First-principles data

[r2SCAN+U] Rb₂Cr₂O(AsO₄)₂ in Pnma: energy above hull = 0.0 meV/atom, density = 4.19 g/cm³